First-principles data

According to AM05, monoclinic TaNb2CP2 (space group Cm, monoclinic) has a cell volume (Z = 2) of 170.6 Å³. According to r²SCANh, bixbyite lanthanum oxide has a cell volume (80 atoms) of 1468 Å³. According to DFT-PBEsol, SrAu (space group Pnma) has a cell volume of 226.4 Å³ and a number of formula units Z of 4. According to r²SCAN+D3(BJ), monoclinic TiMoS4 (space group Cm, monoclinic) has a cell volume of 437.8 Å³ and a number of formula units Z of 4.